DFT results

| Formula | Symmetry | Theory | Result |
|---|---|---|---|
| Pt3Ir2PdNi6 | Pmm2 | PET-OMat-S (machine-learned potential) | volume of the unit cell (12 atoms) 157.5 Å³; volume per atom 13.13 Å³ |
| Ga₆PAs₅ | Cm | r2SCAN meta-GGA | volume of the unit cell (Z = 2) 535.0 Å³ |
| W2FeB2 | Immm | PET-OMAD-S (machine-learned potential) | volume of the unit cell (Z = 2) 101.2 Å³ |
| Ca₄PoTe₃ | Pm3̄m | PET-MAD-S 1.6 (machine-learned potential) | volume of the unit cell 264.6 Å³; number of atoms in the cell 8 |
| D019 Ti3In | P63/mmc | r2SCAN meta-GGA | volume of the unit cell 143.8 Å³; number of atoms in the cell 8 |
| mercury dichloride (HgCl₂) | Pnma | HSE06 hybrid DFT | volume of the unit cell (Z = 4) 383.3 Å³ |
| SrZnC₂O₆ | R3̄ | r2SCAN+D3(BJ) | volume of the unit cell (hexagonal axes) 343.3 Å³; number of atoms in the cell 30 |
| TaNbO4 | C2/m | r2SCAN meta-GGA | volume of the unit cell 325.2 Å³; number of atoms in the cell 24 |
| Nb₃TiCN₂ | Imm2 | HSE06 hybrid DFT | volume of the unit cell 163.4 Å³; number of atoms in the cell 14 |
| SnGe | P63mc | GFN1-xTB (tight binding) | volume of the unit cell 113.1 Å³; number of formula units Z 2 |
| SrCaP₄O₈ | Cm | MACE-MPA-0+D3(BJ) (machine-learned potential) | volume of the unit cell 450.2 Å³; number of formula units Z 2 |
| La₆Ni₂Al | Immm | r2SCAN meta-GGA | volume of the unit cell (36 atoms) 1045 Å³; volume per atom 29.03 Å³ |
| Ca₃SbBrCl₂ | P4/mmm | WC | volume of the unit cell 209.4 Å³; number of formula units Z 1; volume per atom 29.92 Å³ |
| Y₂TaMoCSi₂ | Cm | r2SCAN+rVV10 | volume of the unit cell 251.9 Å³; number of atoms in the cell 14; volume per atom 17.99 Å³ |
| tetragonal dichromium boride | - | r2SCAN meta-GGA | volume of the unit cell (Z = 4) 110.8 Å³ |
| YMn₂Ga₄ | I4/mmm | PET-OMat-S (machine-learned potential) | volume of the unit cell 223.5 Å³; number of formula units Z 2; volume per atom 15.96 Å³ |
| TaNi2Pd | Pmmn | DFT (PBEsol) | volume of the unit cell (8 atoms) 103.7 Å³; volume per atom 12.96 Å³ |
| InSbTe₂ | R3m | r2SCAN+rVV10 | volume of the unit cell (hexagonal axes, 12 atoms) 392.6 Å³ |
| HfTi₃In₂C₂ | P3m1 | r2SCAN meta-GGA | volume of the unit cell 125.5 Å³; number of formula units Z 1; volume per atom 15.69 Å³ |
| Mg₄LiAg₂ | R3̄m | r2SCAN+SOC | volume of the unit cell (hexagonal axes, Z = 3) 420.4 Å³ |
| La4TaN5 | I4 | r2SCAN meta-GGA | volume of the unit cell 336.6 Å³; number of formula units Z 2 |
| KNaTlSb | F4̄3m | r2SCAN+rVV10 | volume of the unit cell (Z = 4) 486.7 Å³ |
| TlAsTe₂ | R3m | DFT (PBEsol) | volume of the unit cell (hexagonal axes, Z = 3) 355.4 Å³ |
| Sc₂OsSi₂ | C2/m | r2SCAN meta-GGA | volume of the unit cell (Z = 4) 344.8 Å³ |
| wurtz-stannite Cu₂CdSiS₄ | - | DFT (PBE) | volume of the unit cell (16 atoms) 313.9 Å³; volume per atom 19.62 Å³ |
| Ni3Ga2Al | P-3m1 | HSE06 hybrid DFT | volume of the unit cell 71.42 Å³; number of formula units Z 1; volume per atom 11.90 Å³ |
| LaGdPtTe₃ | Cmcm | r2SCAN meta-GGA | volume of the unit cell (Z = 4) 688.6 Å³ |
| Zn₂AlBiO₆ | R3 | AM05 | volume of the unit cell (hexagonal axes) 323.5 Å³; number of atoms in the cell 30; volume per atom 10.78 Å³ |
| strontium disulfide (SrS₂) | Immm | PBEsol+D3(BJ) | volume of the unit cell 146.8 Å³; number of formula units Z 2 |
| Cs₂MgPbSe₂S₂ | C2 | DFT (PBEsol) | volume of the unit cell (Z = 2) 495.1 Å³; volume per atom 30.94 Å³ |
| dipalladium silicide (Pd₂Si) | P6₃/mmc | PET-OMat-S (machine-learned potential) | volume of the unit cell (Z = 2) 86.52 Å³ |
| Ba₂S | P4/nmm | r2SCAN+rVV10 | volume of the unit cell (6 atoms) 260.1 Å³ |